Simulation summary

According to HSE06 + spin-orbit coupling, electrons as charge carriers in enargite-type Cu₃S₄Sb has a 300 K Seebeck coefficient when doped to 1e+18 carriers per cubic centimeter of -242 μV/K, a 300 K Seebeck coefficient when doped to 1e+19 carriers per cubic centimeter of -92 μV/K, a 300 K Seebeck coefficient when doped to 1e+20 carriers per cubic centimeter of -64 μV/K and a 300 K Seebeck coefficient when doped to 1e+21 carriers per cubic centimeter of -50 μV/K. According to r2SCAN+rVV10, trigonal GeInSe₃ (P3̄1m, no. 162) (300 K) has a median vg of heat-carrying phonons along the direction of lowest κ of 1.4 km s⁻¹ and a median lifetime of phonons carrying heat along the worst-conducting direction of 50 ps. At the r2SCAN+rVV10 level, the Fm3̄m PbS (100)/P4₂/mnm MgSb₂O₆ (100) interface shows a W_sep of 0.50 J m-2, a shortest interatomic distance across the interface of 2.46 angstrom and an interface dipole of -1.42 eV. At the r2SCAN+rVV10 level, hexagonal Cl₃CsCu (P6₁22, no. 178) shows a C11 of 34.8 GPa, a C12 of 12.3 GPa, a C13 of 8.0 GPa, a C33 of 49.4 GPa and a C44 of 7.4 GPa. At the r2SCAN+rVV10 shifted to the HSE06 gap level, RbGdZnTe3 (Cmcm) shows a calculated excess of the optical onset over the energy gap of 0.21 eV, a direct absorption edge (α = 10 μm⁻¹) of 2.74 eV, a direct optical absorption coefficient α at λ = 589 nm of 0.00 per μm and an ideal solar cell efficiency for a 0.5 μm thick absorber with direct absorption only of 14.5 %. At the r2SCAN+rVV10 level, InSb3S6 (P21/m) shows a C11 of 22.7 GPa, a C12 of 8.0 GPa, a C13 of 3.5 GPa, a C22 of 87.1 GPa, a C23 of 14.3 GPa and a C33 of 25.9 GPa. According to r²SCAN, tetragonal CoCuNi₄ (P4/mmm, no. 123) has an atomic volume of 11 Å³/atom. According to r2SCAN+rVV10, rhombohedral Ba₂GePt (R3m, no. 160) has a wavelength of the reflectance dip of 410 nm and a reflectance R(λ_dip) of 23 %. According to r2SCAN and r2SCAN+rVV10, orthorhombic As₃Ba₃In (Pnma, no. 62) has a max. polar LO freq. of 207 cm⁻¹. At the r²SCAN level, tetragonal ScY₂Zn₃ (P4/mmm, no. 123) shows a partial DOS of Y 4d states at EF per eV and Y atom of 1.41, a partial DOS of Sc 3d states at EF per eV and Sc atom of 1.35 and a partial DOS of Zn 3d states at EF per eV and Zn atom of 0.022. At the PBEsol on HSE06 bands + spin-orbit coupling level, rhombohedral BiLiSSe (R3m, no. 160) shows a direction-averaged μe at 300 K of 106.7 cm²/(V s), a μn (⊥ c, T = 300 K) of 137.2 cm²/(V s), a 300 K electron mobility along the crystallographic c-axis of 45.54 cm²/(V s), an isotropically averaged hole mobility (T = 300 K) of 26.66 cm²/(V s), a basal-plane hole mobility at 300 K of 23.20 cm²/(V s) and a μh (∥ c, 300 K) of 33.57 cm²/(V s). According to r²SCAN, tetragonal As₄Au₃La₂Pd (P4̄m2, no. 115) has an unscreened Drude plasma energy of 3.49 eV, a lowest unscreened intraband plasma energy over electric-field directions of 1.81 eV, a lowest volume plasmon energy Ep of 12.72 eV, a solar absorptance at zero transmittance of 45 %, a light transmittance τv of a 10 nm layer of 25 % and a hyperbolic window width of 0.00 eV. According to r2SCAN+U, Sr2Fe2O5 (Ima2) has a square root of the a-axis mean-square displacement of Sr at 298 K of 0.073 angstrom, an rms displacement u_rms of Sr along [010] at T = 298 K of 0.085 angstrom, a root-mean-square displacement of strontium along the c axis at 298 K of 0.094 angstrom, a square root of the a-axis mean-square displacement of Fe at 298 K of 0.102 angstrom, an rms displacement u_rms of Fe along [010] at T = 298 K of 0.069 angstrom and a root-mean-square displacement of iron along the c axis at 298 K of 0.068 angstrom. At the r²SCAN level, SrLa2Mg (Immm) shows a ρλ figure of merit along the worst transport axis of 30.3 ×10⁻¹⁶ Ω m². At the r²SCAN level, Fe3Al (Fm-3m) (-3.6% uniaxial strain along [111], other dimensions held) shows an electronic density of states near the Fermi level (within about 0.2 eV) of 0.799 states/eV per atom, a ⟨vF⟩ of 3.327 10⁵ m/s, an electron spin polarization in an energy window around EF of -56.52 % and a largest atomic spin magnetic moment of 2.608 Bohr magnetons. In the lab, unstrained Fe3Al (DO3, Fm-3m) shows an ordered moment of 2.18 μB (for Fe, 300 K, Fe_II site, spin moment, corrected to perfect atomic order). According to r²SCAN, Al2SSe2 (C2/m) has a lowest optical phonon frequency at Γ (imaginary shown as negative) of 15.16 cm⁻¹. According to r²SCAN, hexagonal Ca₂Ga₆Sr (P6/mmm, no. 191) has an ε2^inter(0.5 eV) of 16, an ε2^inter(0.75 eV) of 17, an ε2^inter(1 eV) of 17, an ε2^inter(1.25 eV) of 11, an ε2^inter(1.5 eV) of 6.4 and an ε2^inter(2 eV) of 21. At the r²SCAN level, RbKRh2O4 (P-6m2) shows an average electron effective mass of 2.00 m0. According to AM05, HfNi6Ge (P-6m2) has an electronic density of states near the Fermi level (within about 0.2 eV) of 0.489 states/eV per atom. At the r2SCAN, against HSE06's band edges level, N on the O site in tetragonal LiO₄PtRh (P4₁22, no. 91) shows an ionization energy of the deepest defect level, measured from the nearer band edge of 1.51 eV and an acceptor transition level of the dopant relative to the valence-band maximum of 1.51 eV. At the r²SCAN level, Li on the Mg site (site 3 of 5) in hexagonal Mg₁₅Sc (P6̄m2, no. 187) (site fraction 1/45) shows a cell parameter a of 6.400 angstrom, a c-axis lattice parameter of 10.24 angstrom, a mean dopant–neighbour distance over the 12 closest atoms of 3.156 angstrom and a relative variation of the volume per atom of -0.228 %. At the r²SCAN level, monoclinic Hf₃N₄ (C2/m, no. 12) (non-spin-polarized) shows a mass density of 10.69 g/cm3 and a cohesive energy Ec of 7.34 eV/atom. When Hf3N4 (cubic (c-Hf3N4), I-43d) is measured, the density is 13.06 g/cm³. At the PET-OMat-S (machine-learned potential) level, monoclinic Ba₂BiO₆Ta (C2/m, no. 12) (+2% [001] uniaxial strain, lateral dimensions fixed) shows a strain-induced change in total energy of 4.229 meV atom⁻¹ and a longitudinal stress in uniaxial tension (+) or compression (−) of 4.090 GPa. At the r²SCAN level, the (102) surface of rutile-type F₂Pd (top layer F, then Pd) shows a vertical relaxation of surface fluorine (negative towards the centre of the slab) of -0.42 angstrom.